Calculated properties

formula, symmetry, system, method, remark, result
Mg3Ir2Ag, P4/mmm, -, rev-vdW-DF2, -, density of states within about 0.4 eV of the Fermi level 0.412 states/eV per atom
NbCo4Ni, "F-43m, cubic", "point defect Hf_Nb, 1 out of 4", mBEEF, -, density of states within about 0.4 eV of the Fermi level 0.931 states/eV per atom; spin polarisation near the Fermi level -54.95 %; largest spin moment on one atom 1.626 μB
Co4PdPt, "Cm, monoclinic", FM, GGA-PBEsol, -, density of states within about 0.4 eV of the Fermi level 1.067 states/eV per atom; spin polarisation near the Fermi level -63.90 %; largest spin moment on one atom 1.841 μB
Zr4Ir3Co, Pm, -, HSEsol, -, density of states within about 0.4 eV of the Fermi level 0.468 states/eV per atom
La12AgAl3, "P4/mmm, tetragonal", "neutral point defect Va_La (site 2 of 5), supercell of 32 atoms", r2SCAN meta-GGA, -, density of states within about 0.4 eV of the Fermi level 1.225 states/eV per atom
Sc4Ge3, "I-43d, cubic", "point defect Si_Ge, 1 out of 12", LAK, "doubtful: the average over energy may be far from the value at the Fermi level itself, and can even change the other way", density of states within about 0.4 eV of the Fermi level 0.452 states/eV per atom
MgNiAu6, "P4/mmm, tetragonal", -, HSE06 hybrid DFT, -, density of states within about 0.4 eV of the Fermi level 0.290 states/eV per atom
Ca2Fe2Ge2N, "C2/m, monoclinic", "point defect C_N, 1 out of 4", GGA-PBEsol, -, density of states within about 0.4 eV of the Fermi level 0.475 states/eV per atom
Ba2SrMg, Cmmm, -, HSE06 hybrid DFT, -, density of states within about 0.4 eV of the Fermi level 1.041 states/eV per atom
TaPtSe4, "P-3m1, trigonal", "SL with (m, n) = (1, 1)", DFT-LDA, -, density of states within about 0.4 eV of the Fermi level 0.358 states/eV per atom
La2Mn2CGe2, "C2/m, monoclinic", "neutral point defect Va_Ge, supercell of 28 atoms", GGA-PBEsol, -, density of states within about 0.4 eV of the Fermi level 0.842 states/eV per atom; spin polarisation near the Fermi level -17.23 %; net spin moment of the cell 5.834 μB; largest spin moment on one atom 2.149 μB
VNbW2O10, P4mm, "neutral O vacancy (next to 1 Nb and 1 W), 28-atom cell", GGA-PBEsol, "doubtful: the moment doesn't fit the electron count, so bands are partly filled on this k-mesh", density of states within about 0.4 eV of the Fermi level 0.243 states/eV per atom; spin polarisation near the Fermi level 4.90 %; net spin moment of the cell 1.571 μB; largest spin moment on one atom 0.488 μB
In3Al2N4As, Cm, -, r2SCAN meta-GGA, -, density of states within about 0.4 eV of the Fermi level 0.059 states/eV per atom
Zr3PdNi3P4, Pm, on the lattice of Zr3PdNi3As4, GGA-PBEsol, -, density of states within about 0.4 eV of the Fermi level 0.396 states/eV per atom
Sr2Ni9Ga, "Cmmm, orthorhombic", "point defect Al_Ga, 1 out of 4", r2SCAN meta-GGA, -, density of states within about 0.4 eV of the Fermi level 0.978 states/eV per atom; spin polarisation near the Fermi level -51.53 %; net spin moment of the cell 11.87 μB; largest spin moment on one atom 0.616 μB
Mg4Ni2PdCu, "C2/m, monoclinic", -, r2SCAN meta-GGA, -, density of states within about 0.4 eV of the Fermi level 0.446 states/eV per atom; energy of mixing from Mg4Pd3Cu and Mg4Ni3Cu in the R-3m structure 8.502 meV/atom